Simulation summary

## Be3HgTe4 (P-43m, no. 215)
r2SCAN+D3(BJ) results
formation energy: -0.31 eV per atom

## BaSrAg2PAs (Imm2, no. 44)
DFT (LDA) results
remark: doubtful: it includes the strain energy of another functional's geometry
formation energy: -0.79 eV per atom

## Cs2Ho2PuS6 (C2/m)
r2SCAN+rVV10 results
formation energy: -2.08 eV per atom

## TmCuO3 (Pnma)
r2SCAN+U+rVV10 results
formation energy: -2.38 eV per atom

## TiNiB (Cmcm)
PET-OMat-S (machine-learned potential) results
formation energy: -0.70 eV per atom

## Sc3AgC (Pm-3m, no. 221)
DFT (r2SCAN) results
formation energy: -0.46 eV per atom

## Ba2LaAg5Se6 (C2/m, no. 12)
r2SCAN+rVV10 results
formation energy: -1.21 eV per atom

## Sc3SeS2 (Immm, no. 71)
MS-B86bl results
remark: doubtful: it includes the strain energy of another functional's geometry
formation energy: -1.73 eV per atom

## LiAuF2 (R-3m, no. 166)
SevenNet-0 (machine-learned potential) results
formation energy: -1.81 eV per atom

## NaSmTe2 (R-3m, no. 166)
r2SCAN+rVV10 results
formation energy: -1.58 eV per atom

## Tl2InGaTe4 (P4/nbm, no. 125)
r2SCAN+rVV10 results
formation energy: -0.45 eV per atom

## ZrTa2O7 (P-1, no. 2)
r2SCAN+rVV10 results
formation energy: -3.29 eV per atom

## Sr3Cr2NbO9 (P-3m1, no. 164)
r2SCAN+U results
formation energy: -2.96 eV per atom

## Rb2CaMgSb2 (P-4m2, no. 115)
hybrid DFT (HSE06) results
formation energy: -0.78 eV per atom

## Hf8RhCu3 (P4/mmm, no. 123)
DFT (r2SCAN) results
formation energy: -0.27 eV per atom

## MgZr2N (C2/m, no. 12)
PET-OMat-S (machine-learned potential) results
remark: doubtful
formation energy: -0.92 eV per atom